Simulation summary

| formula | space group | system | functional | SOC-included HSE06 gap of the input bands [eV] |
|---|---|---|---|---|
| SnCdAg2Se4 | Pc, No. 7 | - | r2SCAN's bands fitted to HSE06's (with spin-orbit coupling) | 0.92 |
| Zn2TeS | I-42d, No. 122 | temperature: 600, bands: hse06, carriers: holes, doping: 19 | r2SCAN's bands fitted to HSE06's (with spin-orbit coupling) | 2.46 |
| ZnCuAgSiTe4 | I-4, No. 82 | temperature: 600, bands: hse06, carriers: holes, doping: 19 | r2SCAN's bands fitted to HSE06's (with spin-orbit coupling) | 1.47 |
| chalcopyrite SnBeP2 | - | - | r2SCAN's bands fitted to HSE06's (with spin-orbit coupling) | 1.51 |
| NaTl3Te2 | C2/m | - | r2SCAN's bands fitted to HSE06's (with spin-orbit coupling) | 0.68 |
| ZrSe2 | P-3m1, No. 164 | temperature: 600, bands: hse06, carriers: electrons, doping: 19 | r2SCAN's bands fitted to HSE06's (with spin-orbit coupling) | 0.42 |
| Mo2OsTe4 | P-1, No. 2 | temperature: 600, bands: hse06, carriers: electrons, doping: 19 | r2SCAN's bands fitted to HSE06's (with spin-orbit coupling) | 0.43 |